DFT results

formula, space group, method, result
monoclinic Cd₂BeSe₃, "Cc, monoclinic", PBEsol, volume of the unit cell 567.5 Å³; number of formula units Z 4; volume per atom 23.65 Å³
monoclinic VTiB₆, "Cm, monoclinic", SOGGA, volume of the unit cell (Z = 2) 126.4 Å³
tetragonal AuCsBr₃ perovskite, -, LAK, volume of the unit cell (Z = 4) 722.8 Å³
hexagonal Ba₃As₂N, "P6̄2m, hexagonal", r²SCAN, volume of the unit cell 368.9 Å³; number of formula units Z 2
orthorhombic NiMnSc₆, "Imm2, orthorhombic", r²SCAN, volume of the unit cell (144 atoms) 3000 Å³; volume per atom 20.83 Å³
NiRu, P4/mmm, PBEsol, volume of the unit cell (Z = 1) 23.82 Å³; volume per atom 11.91 Å³
Mg2Bi, I4/mmm, LDA, volume of the unit cell (Z = 2) 147.6 Å³
Cd2Hg4Se3Te3, P3m1, PET-OMat-S (machine-learned potential), volume of the unit cell (12 atoms) 403.0 Å³; volume per atom 33.58 Å³
orthorhombic MoTaN₂, "Cmc2₁, orthorhombic", PET-OMAD-S (machine-learned potential), volume of the unit cell 164.5 Å³; number of atoms in the cell 16
rhombohedral SnMnInTlI₆, "R3, rhombohedral", PET-OMat-S (machine-learned potential), "volume of the unit cell (hexagonal axes, 30 atoms) 1253 Å³; volume per atom 41.76 Å³"
hexagonal GaMgLi₂, "P6₃/mmc, hexagonal", PBE, volume of the unit cell (8 atoms) 155.7 Å³
1T-HfS₂, -, rev-vdW-DF2, volume of the unit cell 65.86 Å³; number of formula units Z 1
tetragonal GeTcO₄, "I4₁md, tetragonal", r²SCAN, volume of the unit cell 245.8 Å³; number of formula units Z 4
rhombohedral CdPb₃S₄, "R3̄m, rhombohedral", PBE, "volume of the unit cell (hexagonal axes, Z = 3) 609.6 Å³; volume per atom 25.40 Å³"
rhombohedral Au₄CuY, "R3m, rhombohedral", PBEsol, "volume of the unit cell (hexagonal axes, Z = 3) 319.2 Å³; volume per atom 17.73 Å³"
hexagonal GaAuCr₄C₂, "P6̄m2, hexagonal", r²SCAN, volume of the unit cell 97.52 Å³; number of atoms in the cell 8
TiNb3C2N2, P4/mmm, r2SCAN+SOC, volume of the unit cell 85.71 Å³; number of formula units Z 1
orthorhombic TiSiO₄, "Pmn2₁, orthorhombic", MACE-MPA-0 (machine-learned potential), volume of the unit cell 111.8 Å³; number of atoms in the cell 12
CaPbO3, Pm-3m, PBE, volume of the unit cell 76.69 Å³; number of formula units Z 1
RhPtAl2, I4/mmm, r2SCAN+SOC, volume of the unit cell 110.2 Å³; number of formula units Z 2
Sc3AsS2Se4, Cm, LDA, volume of the unit cell 425.7 Å³; number of formula units Z 2; volume per atom 21.28 Å³
monoclinic SnCu₂O₂, "C2/c, monoclinic", r²SCAN, volume of the unit cell (20 atoms) 276.5 Å³
rhombohedral AlY₃O, "R3̄m, rhombohedral", vdW-DF2, volume of the unit cell (hexagonal axes) 332.9 Å³; number of formula units Z 3
2H-InCuO₂, "P6₃/mmc, hexagonal", PET-OMat-S (machine-learned potential), volume of the unit cell 113.9 Å³; number of atoms in the cell 8